Task: estimate the DFT-r2SCAN result for beta-AlLi (Fd3̄m).
Answer: unit cell volume 255.2 Å³ and number of formula units Z 8

Q: What does PET-OMAD-S (machine-learned potential) give for BaPtO3 (Cmcm)?
A: The unit cell volume (20 atoms) is 270.2 Å³.

Task: estimate the PET-OMAD-S (machine-learned potential) result for tetragonal CuRu (P4/mmm).
Answer: unit cell volume 25.23 Å³ and number of atoms in the cell 2

Q: What does r²SCAN+SOC give for orthorhombic Nb₃HfC₂N₂ (Pmmm)?
A: The unit cell volume (8 atoms) is 90.08 Å³.